* rhombohedral BFO in No. 161: DFT-PBE (remark: not the ground state) unit cell volume (hexagonal axes) 370.2 Å³, number of atoms in the cell 30
* orthorhombic AlGaInSb3 in No. 44: PET-MAD-S 1.6 (machine-learned potential) unit cell volume (Z = 2) 372.8 Å³
* trigonal CrCoTlO6 in No. 149: SevenNet-0 (machine-learned potential) unit cell volume (Z = 1) 102.7 Å³
* tetragonal Nb2VCN2 in No. 139: PET-MAD-S 1.6 (machine-learned potential) unit cell volume (12 atoms) 125.5 Å³, volume per atom 10.46 Å³
* orthorhombic AgNiMo2 in No. 25: EAM (force field) unit cell volume (Z = 1) 64.05 Å³
* rhombohedral barium zirconium borate in No. 167: r2SCAN+rVV10 unit cell volume (hexagonal axes, 60 atoms) 778.2 Å³, volume per atom 12.97 Å³
* C10H8Br4Cu2S8 in P21/c: r2SCAN+rVV10 unit cell volume (64 atoms) 1001 Å³
* Sc3In2 in R-3m: DFT (r2SCAN) unit cell volume (hexagonal axes) 343.6 Å³, number of atoms in the cell 15
* cubic NiHfGe in No. 216: DFT-PBEsol unit cell volume 193.4 Å³, number of atoms in the cell 12
* monoclinic In2TlNa3Br6 in No. 12: r2SCAN+rVV10 unit cell volume (Z = 2) 726.7 Å³, volume per atom 30.28 Å³
* tetragonal In7As6Sb in No. 119: DFT (LDA) unit cell volume (28 atoms) 797.3 Å³
* monoclinic In4Bi2S9 in No. 11: HSE06+D3 unit cell volume (30 atoms) 672.0 Å³